DFT results

Mn5Si3-type Y5Si3 by GGA-PBE -> unit cell volume 394.7 Å³, number of formula units Z 2, volume per atom 24.67 Å³